Computed values

crystal	symmetry	theory	normalized volume derivative of the magnetic moment, (V/M)(dM/dV)	bulk modulus (K) [GPa]
Sc3PTe	P2_1/m, no. 11	DFT (r2SCAN)	1.18	79.4
Sn4VTi	I4/mcm, no. 140	DFT (r2SCAN)	1.94	79.6
rhombohedral Cr2Se3	R-3	DFT (r2SCAN)	0.46	61.8
Al3Sc7	Immm, no. 71	DFT (r2SCAN)	0.90	69.9
Bi2ScBa2	Ibam, no. 72	r²SCAN+rVV10	1.05	31.8
SnRhFeHf	F-43m, no. 216	DFT (r2SCAN)	1.70	165
CrGaBiO5	C2/c, no. 15	r²SCAN+U	0.15	106
Os2RbO6 β-pyrochlore	-	DFT (r2SCAN)	1.33	137
MnZrSb2	P-3m1, no. 164	DFT (r2SCAN)	0.47	69.0
MnNb6As2	P-62m, no. 189	DFT (r2SCAN)	12.3	180
In6NbTi5	Immm, no. 71	DFT (r2SCAN)	4.27	98.9
Sn2NbTi3	Cmmm, no. 65	DFT (r2SCAN)	4.94	124
InRhFeTi	F-43m, no. 216	DFT (r2SCAN)	1.80	149
MnRh2Ga3	P4/mmm	DFT (r2SCAN)	1.38	151
RuCoMg2P2	Ibam, no. 72	DFT (r2SCAN)	2.31	128
AuSr2Ba8	C2/m, no. 12	DFT (r2SCAN)	-0.23	9.9
Pd11Mn	Immm, no. 71	DFT (r2SCAN)	0.43	176
Mn2Ir	Cmcm	DFT (r2SCAN)	0.81	157
VTa2Te6	C2/m, no. 12	r²SCAN+rVV10	0.40	27.7
VCoIr	P63/mmc	DFT (r2SCAN)	3.33	260
Fe9HfSc2	R-3m, no. 166	DFT (r2SCAN)	0.87	132
Ti3ScS6	P-1, no. 2	DFT (r2SCAN)	2.74	64.9
CeOs4B4	P42/n	DFT (r2SCAN)	7.90	268
CrTe2	Cmce, no. 64	r²SCAN+rVV10	0.44	36.0